Simulation summary

formula & symmetry & method & remark & result \\
\hline
LaRhSi & P213 & r²SCAN & - & magnetic moment 0.00 μB per formula unit \\
VMnO₃ & P1̄ & r2SCAN+U & - & total spin moment 0.00 μB per formula unit \\
Pt₂Ni₃ & P1̄ & r²SCAN & - & magnetic moment 3.24 μB/formula unit \\
Mg₂NaBr₅ & Cmcm & HSE & - & net moment 0.00 μB/formula unit \\
Ni3Fe & Pmmm & r²SCAN & - & magnetic moment per formula unit 5.05 μB \\
Ba3CeAcO6 & P3m1 & r²SCAN & the magnetic order is undecided & net moment per formula unit 0.96 μB \\
Fe₂CoRbCl₈ & P1̄ & r2SCAN+U+rVV10 & - & magnetic moment 6.0 μB per formula unit \\
B2 PtSc & - & r²SCAN & - & net magnetic moment 0.00 μB/formula unit \\
Ag₂Ru & Fm3̄m & GGA-PBEsol & another spin order may be lower & net magnetic moment 1.90 μB/formula unit \\
Nb₂LiS₄ & P3̄m1 & r²SCAN & - & magnetic moment 0.00 μB/formula unit \\
K2CdP2O7 & C2/c & r²SCAN & - & total spin moment 0.00 μB/formula unit \\
VHgMnO₄ & Cmcm & PBE+U & - & magnetic moment 0.00 μB per formula unit \\
lithium hexafluoroplumbate(IV) (Li₂PbF₆) & P3̄1m & HSE & - & net magnetic moment 0.00 μB per formula unit \\
WTi₄Si₃ & I4/mcm & GGA-PBE & - & total magnetic moment per formula unit 0.00 μB \\
GaPdSc₄ & Cm & r²SCAN & - & total magnetic moment 1.63 μB per formula unit \\
MnKAs & P4/nmm & r²SCAN & - & net magnetic moment 0.00 μB per formula unit \\
CdYLa₆ & P6̄2c & r²SCAN & - & total magnetic moment per formula unit 0.00 μB \\
NaGd2Al3Si2O12 & I41/acd & r²SCAN & the magnetic order is undecided & magnetic moment per formula unit 0.00 μB \\
SnGa₂CdAs₄ & I4̄ & r2SCAN+rVV10 & - & total spin moment 0.00 μB per formula unit \\
YBiSc₂B₄O₁₂ & R3̄ & r²SCAN & - & net moment per formula unit 0.00 μB \\
V2AuC & P63/mmc & r²SCAN & - & total magnetic moment 0.00 μB/formula unit \\
WNb₂Lu₃O₁₂ & P1̄ & r²SCAN & - & net magnetic moment 0.00 μB/formula unit \\
Al₂Fe₃Si & P3̄m1 & LDA & other calculations of this phase find no net moment & net magnetic moment 0.97 μB/formula unit \\
SnHfS₄ & P2/m & HSE06+D3 & - & total magnetic moment 0.00 μB per formula unit \\
Ti₂MnBa₃O₉ & P3̄m1 & r2SCAN+U & - & total magnetic moment per formula unit 0.00 μB \\
Nb2VS9 & P21/m & r2SCAN+rVV10 & - & total spin moment 0.11 μB per formula unit \\
gamma-manganous sulfide & - & r2SCAN+rVV10 & - & net moment 0.00 μB/formula unit \\
beta-V2N & P-31m & r²SCAN & - & total spin moment 0.00 μB per formula unit \\
copper monofluoride (CuF) & I4/mmm & HSE & - & magnetic moment 0.00 μB per formula unit \\
cubic magnesium dioxide & - & r²SCAN & - & magnetic moment 0.00 μB/formula unit \\
Ag₂S₃ & C2/c & HSE & - & total spin moment 0.00 μB/formula unit \\
Pt₃Ni₄ & R3̄m & r²SCAN & - & magnetic moment 4.15 μB/formula unit \\